Computed values

When GdH3O3 [P63/m] is calculated with CHGNet 0.3.0 (machine-learned potential), the cell volume is 129.7 Å³ and the number of formula units Z is 2.

We ran DFT-LDA on BeZnSe2 [R-3m] and found that its volume of the conventional unit cell (hexagonal axes, 12 atoms) is 192.0 Å³ and its volume per atom is 16.00 Å³.

We ran r²SCAN on pyrite FeS2 [Pa-3] and found that its cell volume (Z = 4) is 157.7 Å³.

When Cd2SSe [P4/mmm] is calculated with PET-OMat-S (machine-learned potential), the volume of the unit cell is 89.24 Å³ and the number of formula units Z is 1.

We ran DFT-LDA on NaIn3P2Te2 [P-4m2] and found that its cell volume is 241.7 Å³ and its number of atoms in the cell is 8.

We ran r²SCAN+rVV10 on NaCaSmBr6 [P-31c] and found that its unit cell volume is 584.1 Å³, its number of atoms in the cell is 18 and its volume per atom is 32.45 Å³.

When MgHgSeS [R3m] is calculated with r²SCAN+rVV10, the volume of the conventional unit cell (hexagonal axes) is 307.9 Å³ and the number of formula units Z is 3.

We ran r²SCAN on the sodium lithium gold sulfide Na2Li3AuS3 [Aem2] and found that its volume of the conventional unit cell (Z = 4) is 654.8 Å³ and its volume per atom is 18.19 Å³.

We ran PET-MAD-S 1.6 (machine-learned potential) on AlB5N6 [P3m1] and found that its cell volume V is 79.59 Å³ and its number of atoms in the cell is 12.

When CoPt2 intermetallic [P-3m1] is calculated with r²SCAN, the unit cell volume (6 atoms) is 84.60 Å³.

We ran GGA-PBEsol on Cu2GeS2Se [Imm2] and found that its unit cell volume is 227.3 Å³ and its number of formula units Z is 2.

When beta-Zr [Im-3m] is calculated with r²SCAN, the volume of the conventional unit cell (2 atoms) is 45.94 Å³.

When Sc2AgCd intermetallic [Pmma] is calculated with r²SCAN, the volume of the conventional unit cell (8 atoms) is 167.3 Å³.

We ran r²SCAN+rVV10 on ZnSiSbAs [I212121] and found that its cell volume (Z = 4) is 383.8 Å³.

We ran PET-OMat-S (machine-learned potential) on the strontium oxide SrO2 [Pna21] and found that its unit cell volume (Z = 4) is 184.0 Å³.

We ran r²SCAN on MoIr2 intermetallic [Pnma] and found that its volume of the conventional unit cell is 174.4 Å³ and its number of atoms in the cell is 12.

When BaZn(BO3)F [P-6] is calculated with r²SCAN, the volume of the unit cell (Z = 1) is 95.27 Å³ and the volume per atom is 13.61 Å³.

We ran Stillinger-Weber (force field) on the cadmium sulfide CdS [R3m] and found that its volume of the conventional unit cell (hexagonal axes, Z = 9) is 446.9 Å³ and its volume per atom is 24.83 Å³.

When Ir2TiAl4 intermetallic [R-3m] is calculated with GGA-PBEsol, the unit cell volume (hexagonal axes) is 319.8 Å³, the number of formula units Z is 3 and the volume per atom is 15.23 Å³.

When Rb2TeO3 [P321] is calculated with r²SCAN, the volume of the unit cell is 275.7 Å³, the number of formula units Z is 2 and the volume per atom is 22.98 Å³.

When In5As3SO2 [Pmm2] is calculated with r²SCAN+rVV10, the conventional cell volume (Z = 1) is 283.4 Å³.

We ran PET-OMAD-S (machine-learned potential) on AuSn3 intermetallic [Fm-3m] and found that its unit cell volume (Z = 4) is 379.2 Å³.

We ran rVV10 on C9H5N [P-1] and found that its cell volume V (Z = 2) is 325.3 Å³.

When Rb2NiH4 [I4/mmm] is calculated with r²SCAN, the unit cell volume is 277.3 Å³, the number of atoms in the cell is 14 and the volume per atom is 19.81 Å³.

We ran GGA-PBEsol on Pb2STe [R-3m] and found that its unit-cell volume (hexagonal axes) is 350.8 Å³ and its number of formula units Z is 3.

We ran GGA-PBEsol on EuMg5 intermetallic [P6/mmm] and found that its unit cell volume (Z = 1) is 157.7 Å³ and its volume per atom is 26.28 Å³.

When WSSe [P-6m2] is calculated with PBE+D3(BJ), the volume of the conventional unit cell is 111.5 Å³, the number of formula units Z is 2 and the volume per atom is 18.59 Å³.

We ran GGA-PBEsol on HfZr2Cu intermetallic [P4/mmm] and found that its volume of the unit cell (4 atoms) is 77.28 Å³ and its volume per atom is 19.32 Å³.

We ran SevenNet-l3i5 (machine-learned potential) on Eu2AgMg intermetallic [Amm2] (remark: doubtful: it relaxed to a cell whose proportions differ from the given one's by over 8%) and found that its cell volume is 253.0 Å³ and its number of formula units Z is 2.

When the copper indium aluminum sulfide Cu2InAlS4 [I-42m] is calculated with GGA-PBEsol, the unit cell volume is 309.0 Å³ and the number of formula units Z is 2.

When BaNiSTe [Pmm2] is calculated with PET-OMat-S (machine-learned potential), the volume of the conventional unit cell (Z = 2) is 210.0 Å³ and the volume per atom is 26.25 Å³.

We ran GGA-PBE on Dy3Co6In2 intermetallic [Im-3m] and found that its volume of the unit cell is 764.7 Å³ and its number of formula units Z is 4.